1. monoclinic Bi1 P1 Sr2 Zn1 (space group P2₁/m, monoclinic), temperature: 600 K: r2SCAN+rVV10 lattice contribution to the thermal conductivity 0.91 W/(m·K), lattice thermal conductivity κ_l in the absence of isotopic disorder 0.91 W/(m·K), polycrystalline lattice thermal conductivity (100 nm grain size) 0.72 W/(m·K), lattice thermal diffusivity 0.68 mm²/s, C_V 1.34 MJ/(m³ K), heat-capacity-weighted anharmonic phonon linewidth as a percentage of frequency 3.9
2. Sc2AsSe (space group R-3m): DFT-r2SCAN 4p orbital population per Se atom (occupied states) 4.8, occupied Se 4p band center relative to the Fermi level -4.88 eV
3. monoclinic Li5 Mn3 O16 P4 (space group Pm, monoclinic): r2SCAN+U P–O nearest-neighbor distance 1.51 Å, Li–O nearest-neighbor distance 2.04 Å, Mn–O nearest-neighbor distance 2.04 Å
4. monoclinic Cu1 Ge1 Sn1 Te3 (space group P2₁/m, monoclinic): r2SCAN+rVV10 plasma frequency ω_p 2.73 eV, root mean square (RMS) electron velocity on the Fermi surface 3.91 ×10⁵ m/s, ρ_0 × λ 28.5 ×10⁻¹⁶ Ω m², ω_p,min 2.25 eV, maximum plasma energy ħω_p 3.20 eV, best-axis ρλ 21.8 ×10⁻¹⁶ Ω m²
5. monoclinic Ca1 Cu2 O6 Sr3 (space group Cm, monoclinic): r2SCAN+U mean Bader basin volume V_Bader of Sr 16.0 Å^3, mean Bader basin volume V_Bader of Ca 12.1 Å^3, mean Bader basin volume V_Bader of Cu 11.9 Å^3, mean Bader basin volume V_Bader of O 14.0 Å^3
6. rhombohedral F6 Ni1 Ti1 (space group R3̄, rhombohedral): r2SCAN+rVV10 maximum local moment m_max 1.72 Bohr magnetons, net magnetization 0.00 T, lowest energy among non-FM spin configurations, referenced to FM -3 meV per magnetic atom
7. tetragonal Ge1 Pt2 (space group I4/mmm, tetragonal), (101) surface: DFT-r2SCAN work function φ 5.06 eV
8. trigonal As4 Ge1 Te7 (space group P3̄m1, trigonal), neutral vacancy on the As sublattice (V_As), 2d (1/3, 2/3, z) with z = 0.16, As-rich chemical potentials: r2SCAN+rVV10 formation energy before geometry optimization 0.91 eV
9. K2Ca2AsP (space group P4mm): r2SCAN+rVV10 Bader partial charge averaged over K sites 0.75 e, Bader partial charge averaged over Ca sites 1.37 e, Bader partial charge averaged over As sites -2.11 e, Bader partial charge averaged over P sites -2.13 e
10. orthorhombic Bi2 Cu1 K1 S4 (space group Cmc2₁, orthorhombic), vacancy on the S sublattice (V_S), under growth conditions most conducive to the defect, on the 4a site at (0, 0.43, 0.01): r2SCAN with HSE06 band edges (remark: further charges may be stable) formation energy in the +2 charge state with the Fermi level at the valence band maximum -0.53 eV, formation energy in the +1 charge state with the Fermi level at the valence band maximum 0.64 eV, formation energy in the 0 charge state with the Fermi level at the valence band maximum 1.66 eV, formation energy in the -1 charge state with the Fermi level at the valence band maximum 3.26 eV, formation energy in the -2 charge state with the Fermi level at the valence band maximum 4.95 eV
11. antifluorite Mg₂Ge (space group Fm3̄m, cubic), vacancy on the Ge sublattice (V_Ge), in the growth limit that most favours this defect: r2SCAN with HSE06 band edges (remark: further charges may be stable) formation energy for E_F in the middle of the band gap 2.01 eV
12. tetragonal B1 Cu2 Ga1 S4 (space group I4̄, tetragonal), F at the S position (F_S): r2SCAN with HSE06 band edges (remark: further charges may be stable) emission FWHM at room temperature for electron capture in charge state +1 0.56 eV
13. hexagonal Ba3 O9 Te2 (space group P6₃/mmc, hexagonal): DFT-r2SCAN average on-site force constant of Ba 85 N/m, average on-site force constant of Te 748 N/m, average on-site force constant of O 201 N/m
14. tetragonal Cd1 O10 Pa4 (space group I4/m, tetragonal): DFT-r2SCAN ρ × λ (worst axis) 143 ×10⁻¹⁶ Ω m², current spin polarisation P 100 %
15. rhombohedral O15 Sc16 (space group R3̄m, rhombohedral): DFT-r2SCAN plasma frequency ω_p 3.52 eV, root mean square (RMS) electron velocity on the Fermi surface 3.32 ×10⁵ m/s, ρ_0 × λ 14.3 ×10⁻¹⁶ Ω m², ω_p,min 3.49 eV, maximum plasma energy ħω_p 3.54 eV, best-axis ρλ 14.0 ×10⁻¹⁶ Ω m²
16. GdNi2Hg (space group Pmma): DFT-r2SCAN density of states at the Fermi level with spin-orbit coupling 0.67 per eV per atom
17. rock-salt HgSe (space group Fm3̄m, cubic), relaxed from I4/mmm: HSE12 mean density of states in a window of roughly ±0.2 eV centred on E_F 0.367 states/eV per atom, Fermi velocity averaged over the Fermi surface 6.630 10⁵ m/s
18. Nb2Pd8Pt (space group C2/m): DFT-r2SCAN volume-specific absorption cross-section σ_abs/V of a small sphere in H₂O (400–700 nm) 8.6 μm²/μm³, volume-specific absorption cross-section σ_abs/V of a small sphere in H₂O (700–1350 nm) 3.2 μm²/μm³
19. cubic Co1 H6 Li1 Ti1 (space group F4̄3m, cubic): DFT-r2SCAN calculated minimum direct energy gap 0.14 eV
20. monoclinic Ag1 Cl5 K1 Zn1 (space group C2/c, monoclinic): r2SCAN+rVV10 formation energy relative to the convex hull 32 meV per atom, energy of cohesion 2.87 eV per atom, density ρ 3.13 g/cm^3
21. Au2CdI4 (space group I-42m): DFT-PBEsol lowest zone-center optical phonon frequency (negative if imaginary) 19.91 cm⁻¹
22. Nb2Co2GaSb (space group I-42d): DFT-r2SCAN E_g (r2SCAN, no SOC) 0.98 eV
23. tetragonal As2 Mg1 Ru2 (space group I4/mmm, tetragonal): DFT-r2SCAN electronic DOS at the Fermi energy 0.32 per eV per atom
24. Pa2ClF8 (space group C2/m): DFT-r2SCAN net magnetization 0.052 T, spin polarisation P(E_F) 100 %